First-principles data

We ran HSE06 with spin–orbit coupling on positive charge carriers (holes) in orthorhombic LuBiO₃ in Pnma, #62 and found that its S at carrier concentration 1e+18 cm⁻³ and T = 600 K is 675 uV/K, its S at carrier concentration 1e+19 cm⁻³ and T = 600 K is 477 uV/K, its S at carrier concentration 1e+20 cm⁻³ and T = 600 K is 284 uV/K and its S at carrier concentration 1e+21 cm⁻³ and T = 600 K is 127 uV/K.